Simulation summary

crystal  space group  functional  result
monoclinic NaHg2F8  No. 12  HSE06  sizes of the largest moments within atomic spheres (Hg) 0.18 μB
triclinic Li5Ni3Co2O10  No. 2  HSE06  sizes of the largest moments within atomic spheres (Ni) 1.65 μB; sizes of the largest moments within atomic spheres (Co) 0.99 μB; sizes of the largest moments within atomic spheres (O) 0.11 μB
tetragonal CrV2O4  No. 88  HSE06  sizes of the largest moments within atomic spheres (Cr) 3.11 μB; sizes of the largest moments within atomic spheres (V) 1.58 μB
CsCo2SbBr8  R-3  HSE06  sizes of the largest moments within atomic spheres (Co) 2.58 μB
cubic Cd2Fe2O7  No. 227  HSE06  sizes of the largest moments within atomic spheres (Fe) 2.81 μB
trigonal MgInUCl6  No. 163  HSE06  sizes of the largest moments within atomic spheres (U) 2.72 μB
GaNb4Te8  R3m  HSE06  sizes of the largest moments within atomic spheres (Nb) 0.65 μB
Cs2KVF6  R-3m  HSE06  sizes of the largest moments within atomic spheres (V) 1.55 μB
trigonal K3AgNi2Cl9  No. 164  HSE06  sizes of the largest moments within atomic spheres (Ni) 1.61 μB; sizes of the largest moments within atomic spheres (Ag) 0.26 μB
Sr3Mn2O8  R-3m  HSE06  sizes of the largest moments within atomic spheres (Mn) 1.54 μB
monoclinic KCe2Cl6  No. 15  HSE06  sizes of the largest moments within atomic spheres (Ce) 1.24 μB
monoclinic KVHSe2O7  No. 11  HSE06  sizes of the largest moments within atomic spheres (V) 0.72 μB